1. hexagonal Nb₃S₄ (10-10)/cubic YPt₂ (110) stack: r2SCAN+rVV10 work of interfacial separation 1.90 J m⁻², d_min (film–substrate) 2.40 Å, contact potential difference Φ(Nb₃S₄) − Φ(YPt₂) -0.513 eV
2. rhombohedral BiI₃ (01-12)/hexagonal CdSe (10-10) stack: r2SCAN+rVV10 work of interfacial separation 0.25 J m⁻², d_min (film–substrate) 2.86 Å, interface dipole (ID) 0.05 eV
3. cubic TiN (100)/cubic Rb₂Te (111) stack: r2SCAN+rVV10 (remark: this method failed a lab check: work of separation) work of interfacial separation 0.299 J m⁻²
4. cubic VTc (100)/tetragonal Zr₅Te₄ (110) stack: r2SCAN+rVV10 work of interfacial separation 2.54 J m⁻², d_min (film–substrate) 2.66 Å, contact potential difference Φ(VTc) − Φ(Zr₅Te₄) 0.405 eV